Calculated properties

r2SCAN run on Tl₃VO₄ [P6₃, No. 173] finished: volume of the unit cell (Z = 2) = 343.8 Å³, volume per atom = 21.49 Å³
PBEsol run on Sr₂IrCd₂ [C2/m, No. 12] finished: volume of the conventional unit cell (Z = 4) = 548.3 Å³
PBE run on BiPd2O4 [P42/mmc] finished: conventional cell volume = 199.4 Å³, number of formula units Z = 2
PBEsol run on Ti₂Cd [I4/mmm, No. 139] finished: cell volume = 105.6 Å³, number of atoms in the cell = 6, volume per atom = 17.61 Å³
PBE run on VZrC2 [R-3m] finished: unit cell volume (hexagonal axes) = 131.3 Å³, number of formula units Z = 3, volume per atom = 10.94 Å³
r2SCAN run on NaIrO₂ [R3̄m, No. 166] finished: conventional cell volume (hexagonal axes) = 133.0 Å³, number of formula units Z = 3
r2SCAN run on LiMgPd [Pbam, No. 55] finished: cell volume V = 190.4 Å³, number of formula units Z = 4
PBE run on B1 LiH finished: unit cell volume = 64.66 Å³, number of formula units Z = 4, volume per atom = 8.082 Å³